According to r²SCAN+rVV10, SnPbTl2F6 in P1 has a mass per unit volume of 7.58 g/cm^3 and an E_hull (compound itself excluded from the hull) of 25 meV per atom. According to PBE, Ni2Fe (0 0 1) in I4/mmm (21.2 Å film) has a magnetic moment per atom of 1.30 μB/atom. At the PBEsol+DMFT at 600 K, paramagnetic level, ScNiNa2O4 in P-1 (double counting: following, kelvin: 600) shows a calculated energy gap of the paramagnetic state from dynamical mean-field theory of 0.4 eV, a largest long-lived local moment along one axis in paramagnetic DMFT of 1.0 μB and a maximum DMFT instantaneous local moment √⟨m_z²⟩ of 1.37 μB. According to HSE06, Tl2Hf3Se4Br6 in P-3 has a calculated smallest direct band-gap energy Eg,dir of 1.21 eV.